| formula | space group | system | method | height of the lowest empty d state above the conduction band bottom from one-shot GW on top of HSE06 [eV] |
|---|---|---|---|---|
| CuMgMnGaO4 | #82 | start: HSE06 | spin-polarised G₀W₀@HSE06 | 3.69 |
| Na2CoGeO4 | #31 | start: HSE06 | spin-polarised G₀W₀@HSE06 | 2.14 |